First-principles data

Within rev-vdW-DF2, a sheet of Pd2Te2SeS (P3m1) (1 layer) (remark: doubtful: it includes the strain energy of another functional's geometry) is found to have a formation energy per atom of -0.2 eV per atom.
C$_{10}$H$_{12}$As$_{2}$ (#2) was studied in rVV10, where its formation energy per atom equals 0.0 eV per atom.
Within r2SCAN+rVV10, Ag$_{2}$BiIO$_{6}$ (#2) is found to have a formation energy per atom of -0.6 eV per atom.
Within r²SCAN, W$_{2}$FeSn (#139) is found to have a formation energy per atom of 0.3 eV per atom.